Calculated properties

SrAuGa₆ [P4/mmm, No. 123]; LDA; unit cell volume (8 atoms) 154.9 Å³
monoclinic strontium orthosilicate; r2SCAN; unit cell volume 391.4 Å³; number of atoms in the cell 28
AgBiO₂ [R3̄m, No. 166]; PBE; volume of the conventional unit cell (hexagonal axes) 227.4 Å³; number of formula units Z 3; volume per atom 18.95 Å³
LiAuS [Fddd, No. 70]; r²SCAN+rVV10; volume of the unit cell (48 atoms) 894.7 Å³
CdAlSbTe [R3m, No. 160]; optB86b-vdW; cell volume V (hexagonal axes) 386.2 Å³; number of atoms in the cell 12
MgFe₂P₂ [I4/mmm, No. 139]; r2SCAN; cell volume 128.3 Å³; number of formula units Z 2; volume per atom 12.83 Å³
ZrSe₄ [P2₁/m, No. 11]; r²SCAN+rVV10; cell volume (Z = 2) 261.8 Å³
ScPt₂Si₂ [C2/m, No. 12]; PBEsol; conventional cell volume 162.9 Å³; number of atoms in the cell 10
Cr3W6Ta2 [C2/m]; HSE06; volume of the conventional unit cell 331.9 Å³; number of atoms in the cell 22; volume per atom 15.09 Å³
CrMn2Pt [Fm-3m]; r2SCAN (remark: doubtful); unit cell volume 245.4 Å³; number of formula units Z 4
RbKAl2Ta2O6F6 [Cm]; r2SCAN; volume of the unit cell 515.5 Å³; number of formula units Z 2
Ca₃HfZr₂N₆ [C2/m, No. 12]; PET-MAD-S 1.6 (machine-learned potential); unit cell volume 315.0 Å³; number of atoms in the cell 24; volume per atom 13.12 Å³
Zr₅Sb [C2/m, No. 12]; r2SCAN; unit cell volume 273.1 Å³; number of formula units Z 2; volume per atom 22.76 Å³
TiNbAl₂ [P4/mmm, No. 123]; HISS; unit cell volume 195.1 Å³; number of formula units Z 3
thionyl chloride [P2₁/m, No. 11]; r²SCAN+D3(BJ); cell volume V (Z = 2) 194.5 Å³
AgCuSn [I4/mmm, No. 139]; PET-OMat-S (machine-learned potential); unit-cell volume (Z = 4) 222.0 Å³